a tetragonal CuGaTe₂(110)/chalcopyrite CuInTe₂(110) heterostructure was studied in r2SCAN+rVV10 with HSE06 band edges (remark: this method missed its lab check), where its conduction offset (film less substrate) equals 0.42 eV.

Within r2SCAN+rVV10 with HSE06 band edges, a pyrite-type PtAs₂(100)/cubic Th₃P₄(100) heterostructure is found to have a conduction offset (film less substrate) of 0.0928 eV.